Na₃VOS₃ in Cmc2₁ was studied in DFT-r2SCAN, where its dominant Raman mode frequency equals 435 cm-1, its area fraction of the most intense Raman line in per cent equals 28, its scattering efficiency per unit path length and solid angle of the strongest Raman peak equals 550 ×10⁻⁹ per cm per sr, its total Raman efficiency S_tot equals 2000 ×10⁻⁹ per cm per sr and its orientationally averaged clamped-ion permittivity equals 3.83.
Within DFT-r2SCAN, Zr₂CoGa in P2₁/m is found to have a density of states within about 0.2 eV of the Fermi energy of 0.696 states/eV per atom.
Within r2SCAN+rVV10, the (001) surface of Hg2GeTe4 in I-4 is found to have a surface energy of 0.33 J/m^2.
Within DFT-r2SCAN, a Hf₃Mg gate electrode on amorphous ZrO₂ (remark: a learned potential made the glass) is found to have a work function of the separated electrode of 3.52 eV and a work of separation with slabs frozen at the interface geometry of 3.71 J/m^2.
La₄ScTe₅ in R-3m was studied in r2SCAN+rVV10, where its unscreened plasma frequency equals 4.30 eV, its Fermi-surface rms average of vF equals 5.74 ×10⁵ m/s, its bulk resistivity × electron mean free path equals 16.6 ×10⁻¹⁶ Ω m², its minimum plasma frequency equals 4.19 eV, its ωp,max equals 4.49 eV and its product of bulk resistivity and mean free path (ρ0λ) along the optimal axis equals 15.7 ×10⁻¹⁶ Ω m².
Mn₂Fe₂PdPt in P2/m was studied in DFT-HSE06 (remark: not the ground state), where its density of states within about 0.2 eV of the Fermi energy equals 0.384 states/eV per atom, its spin polarisation near the Fermi level equals -31.66 % and its largest on-site spin moment equals 4.150 μ_B.
Within r2SCAN+rVV10, NiSb2Se4 in C2/m is found to have a volume of 24.8 Å³/atom.
Within r2SCAN+U, Ca₂TiNbO₆ in P2₁/m is found to have a r.m.s. amplitude of vibration of niobium parallel to the a axis at 298 K of 0.058 Å, an RMS atomic displacement (Nb, b axis, 298 K) of 0.059 Å, an rms vibrational amplitude of niobium in the c direction at 298 K of 0.055 Å, a r.m.s. amplitude of vibration of oxygen parallel to the a axis at 298 K of 0.079 Å, an RMS atomic displacement (O, b axis, 298 K) of 0.082 Å and an rms vibrational amplitude of oxygen in the c direction at 298 K of 0.080 Å.